1. 1T-titanium diselenide: r2SCAN+rVV10 ⟨q_Bader⟩(Ti) 1.71 e, ⟨q_Bader⟩(Se) -0.85 e